Within DFT (r2SCAN), the (11-20) surface of HfTiP (P-62m) (ending in Hf over 3 P) is found to have a vacuum work function of 3.77 eV. YScPt2Ga4 (Amm2) was studied in DFT (r2SCAN), where its bulk resistivity times mean free path along the axis where the product is largest equals 23.3 ×10⁻¹⁶ Ω m². Within r2SCAN+U, K2USi6O15 (C2/c) is found to have a number of electrons in occupied 3p states per K atom of 6.0, an occupied K 3p band centre relative to the VBM of -13.86 eV, a number of electrons in occupied 6d states per U atom of 1.4, an occupied U 6d band centre relative to the VBM of -5.39 eV, a number of electrons in occupied 5f states per U atom of 2.7 and an occupied U 5f band centre relative to the VBM of -1.11 eV. the potassium cerium cobalt oxide K<sub>2</sub>CeCoO<sub>4</sub> (#82) was studied in r2SCAN+U, where its in-plane (ab) hole effective mass equals 3.9 m_e and its hole effective mass along [001] equals 6.7 m_e.